[r2SCAN meta-GGA] Ni2Cu3Al in Cmmm, no. 65: plasma frequency = 5.66 eV, rms Fermi velocity = 6.71 ×10⁵ m/s, resistivity times mean free path = 10.9 ×10⁻¹⁶ Ω m², lowest plasma frequency = 4.46 eV, highest plasma frequency = 6.77 eV, resistivity times mean free path along best axis = 7.87 ×10⁻¹⁶ Ω m²